Simulation summary

crystal  space group  method  unit cell volume [Å³]  number of formula units Z  volume per atom [Å³]
alpha-PbF2  Pnma  DFT-LDA  178.3  4  14.86